{"compound": "trigonal V2OCl2", "space_group": "P-3m1", "method": "r2SCAN+rVV10", "volume of the conventional unit cell [Å³]": 78.75, "number of formula units Z": 1}